{"compound": "Zn2Cu2Eu3P4", "space_group": "P-3m1, trigonal", "method": "DFT-r2SCAN", "bulk modulus [GPa]": 76}
{"compound": "Te2BrCl", "space_group": "C2/m", "method": "r2SCAN + SOC", "valence spin splitting [meV]": 0.00, "valence spin splitting coefficient α [eV Å]": 0.00, "conduction spin splitting [meV]": 0.00, "conduction spin splitting coefficient α [eV Å]": 0.00}
{"compound": "Mn2NbO7P", "space_group": "Cm, monoclinic", "method": "r2SCAN+U", "net moment [μB per atom]": 0.0}
{"compound": "WBa3O6", "space_group": "R-3, rhombohedral", "system": "(01-12) surface plane, Ba-terminated, with BaO2 beneath", "method": "DFT-r2SCAN", "outer atoms move out from slab middle (Ba) [Å]": -0.56}